First-principles data

FeCoNi2 (space group I4/mmm, #139)
functional: AM05
net magnetization: 1.40 μ_B/atom

Nb6FeAs2 (space group P-62m, #189)
functional: r2SCAN
remark: metallic, and in good metals electrons carry most of the heat
B/G: 2.26
compressional wave velocity: 5.95 km s⁻¹
shear wave velocity: 3.14 km s⁻¹
average elastic wave velocity v_m: 3.51 km s⁻¹
Debye temp.: 410 K
glass limit of κ_lat: 1.0 W/(m K)

211 MAX phase Ti2AlC
functional: r2SCAN+SOC
density of electronic states g(E) within roughly 0.4 eV on either side of the Fermi level: 0.368 states/eV per atom

LaNi2Ge2 (space group I4/mmm)
functional: r2SCAN
calculated density: 7.70 g cm⁻³

Ca2Ag3GaAl4 (space group P-4m2, #115)
functional: r2SCAN
CIELAB lightness L*: 82
colour parameter a*: -3
CIELAB b* (+ yellow, − blue): 8
colour coordinate C* (CIELAB): 8

YSc4Mg2 (space group Cmmm, #65)
functional: r2SCAN
closest Mg–Mg contact distance: 2.95 Å
nearest-neighbour Sc–Mg distance: 3.10 Å
closest Sc–Sc contact distance: 3.27 Å
closest Y–Y contact distance: 3.27 Å

As2Se3 (space group C2/m), Al on As's site, site 4i at 0.3 0 0.86, in the growth that favours it most
functional: r2SCAN+rVV10 with HSE06 band edges
remark: further charges may be stable
defect formation energy ΔH_D,q (q = 0, E_F = E_V): -0.03 eV

C22H30N2O12 (space group P-1)
functional: r2SCAN+rVV10
electron mass 10° off the a-axis: 3.5 m0
conduction-band effective mass 11° off the ac-plane normal: 5.5 m0
electron effective mass at 2° from the normal to the ab plane: 29 m0